First-principles data

Ca2BiCrO6 (P21/m, no. 11) / r2SCAN+U (remark: without LO-TO splitting) / ω_max(Γ): 662 cm⁻¹
cadmium antimonide (Pbca, no. 61) / r2SCAN0 / calculated energy gap: 1.3 eV [expt.: band gap 0.48 eV (orthorhombic)]
MgZn2Br6·6H2O (Immm, no. 71) / r2SCAN+rVV10 / electron density-of-states effective mass: 0.39 m₀ / 300 K effective density of conduction-band states N_C: 6.1e+18 per cm³ / energy separation to the next conduction band: 0.64 eV / hole effective mass: 3.3 m₀ / valence-band density-of-states effective mass: 4.9 m₀ / N_V (300 K): 2.7e+20 per cm³
Im-3m Na(110) on Pnma Ni2Si(001) / r2SCAN+rVV10 / work of interfacial separation: 1.63 J m⁻² / shortest nearest-neighbor distance across the interface: 2.72 Å / work function of the film minus that of the substrate: -1.79 eV
Mg3MnO4 (Cmmm), neutral Mg vacancy (site 2 of 2), 32-atom cell / HISS / calculated occupied-unoccupied gap: 3.020 eV / M_tot per cell: 0.000 Bohr magnetons / maximum local spin moment: 4.362 Bohr magnetons
Fddd TiSi2(111) on P21/c ZrO2(11-1) / r2SCAN+rVV10 / shortest nearest-neighbor distance across the interface: 1.68 Å / interface dipole potential step ΔV: 0.97 eV
FeSn4 (P4/mmm, no. 123) / DFT (r2SCAN) / cell volume per atom: 24 Å³ per atom
BiGeTe3 (P-31m, no. 162), temperature: 600, bands: hse06, carriers: electrons, doping: 19 / r2SCAN's bands fitted to HSE06's (without spin-orbit coupling) / E_g (HSE06) of the input bands: 0.75 eV
Mg2NiWO6 (P21/c, no. 14) / r2SCAN+U / mean Mg Bader volume: 4.9 Å³ / mean Ni Bader volume: 8.7 Å³ / mean W Bader volume: 8.3 Å³ / mean O Bader volume: 12.4 Å³
La2Ir9Al16 (Immm, no. 71), Ir-193 Mossbauer data / DFT (r2SCAN) / ⟨δ⟩ relative to Ir metal: 0.77 mm/s
CaGaSn (P63/mmc) / DFT (r2SCAN) / 1/α at 30.4 nm (TDDFT): 21.8 nm / 1/α at 58.4 nm (TDDFT): 117.4 nm / reflectivity at 30.4 nm (TDDFT): 0.58 % / reflectivity at 58.4 nm (TDDFT): 0.20 %
KAgZn2Cl6 (C2/c, no. 15) / r2SCAN+rVV10 / per-atom electron population of the occupied Cl(3p) states: 5.7 / chlorine 3p band centre (filled states only, valence band top at zero): -2.50 eV